DFT results

monoclinic InAl3P4 (space group No. 8)
functional: r2SCAN
conventional cell volume: 347.0 Å³
number of formula units Z: 2

rhombohedral FeTlH6 (space group No. 148)
functional: MS0
remark: not the ground state
volume of the unit cell (hexagonal axes, 24 atoms): 229.4 Å³

orthorhombic TiSiO4 (space group No. 51)
functional: PET-OMat-S (machine-learned potential)
conventional cell volume (Z = 2): 249.7 Å³
volume per atom: 20.81 Å³

orthorhombic Al3InP3As (space group No. 25)
functional: GFN1-xTB (tight binding)
conventional cell volume: 180.7 Å³
number of atoms in the cell: 8
volume per atom: 22.58 Å³

tetragonal Zn4MoTi (space group No. 123)
functional: PBEsol
volume of the conventional unit cell: 85.07 Å³
number of formula units Z: 1

orthorhombic Cs2FeO5P (space group No. 31)
functional: r2SCAN+U
unit cell volume: 744.5 Å³
number of formula units Z: 4
volume per atom: 20.68 Å³

rhombohedral In2GaNaF6 (space group No. 166)
functional: LDA
unit cell volume (hexagonal axes, Z = 3): 416.1 Å³
volume per atom: 13.87 Å³

rhombohedral Ga5N2P2As (space group No. 160)
functional: HSE06
unit-cell volume (hexagonal axes): 510.8 Å³
number of formula units Z: 3

Cd2Fe3Si (space group R-3m)
functional: HSE06
volume of the unit cell (hexagonal axes): 277.1 Å³
number of atoms in the cell: 18
volume per atom: 15.40 Å³

V2CAs2 (space group R-3m)
functional: r2SCAN+rVV10
unit cell volume (hexagonal axes): 222.0 Å³
number of atoms in the cell: 15

V (space group P6/mmm)
functional: SCAN+rVV10
volume of the unit cell (3 atoms): 39.97 Å³

triclinic SnN7H16Se3 (space group No. 2)
functional: r2SCAN+rVV10
unit cell volume: 575.1 Å³
number of atoms in the cell: 54

hexagonal K3Sb
functional: revPBE
unit cell volume: 366.7 Å³
number of atoms in the cell: 8

cubic CoMn3 (space group No. 221)
functional: PET-OMAD-S (machine-learned potential)
conventional cell volume: 40.64 Å³
number of formula units Z: 1

triclinic PbTlSbO3 (space group No. 2)
functional: r2SCAN+rVV10
unit cell volume: 234.7 Å³
number of atoms in the cell: 12

tetragonal ThAl2SrO6 (space group No. 139)
functional: PBEsol
volume of the unit cell (40 atoms): 428.0 Å³
volume per atom: 10.70 Å³

rhombohedral Sn2MgAs2 (space group No. 166)
functional: r2SCAN+rVV10
conventional cell volume (hexagonal axes): 355.8 Å³
number of atoms in the cell: 15
volume per atom: 23.72 Å³

rhombohedral SnZrPb2O6 (space group No. 160)
functional: LDA
volume of the unit cell (hexagonal axes): 414.5 Å³
number of formula units Z: 3
volume per atom: 13.82 Å³

monoclinic Ca3N2 (space group No. 12)
functional: r2SCAN+rVV10
volume of the conventional unit cell (30 atoms): 508.4 Å³

cubic SnMg4GeO8 (space group No. 216)
functional: HSE06
unit cell volume (56 atoms): 596.3 Å³
volume per atom: 10.65 Å³

tetragonal PbLaCa2 (space group No. 123)
functional: r2SCAN
unit-cell volume: 133.3 Å³
number of atoms in the cell: 4

brookite TiO2 (space group Pbca)
functional: PBEsol
volume of the conventional unit cell: 255.7 Å³
number of atoms in the cell: 24
volume per atom: 10.65 Å³

rhombohedral AlMgLa2O6 (space group No. 148)
functional: r2SCAN
unit-cell volume (hexagonal axes, 30 atoms): 347.7 Å³
volume per atom: 11.59 Å³

NaBa5(BO3)3Te (space group I4cm)
functional: HSE06
volume of the conventional unit cell: 2839 Å³
number of atoms in the cell: 152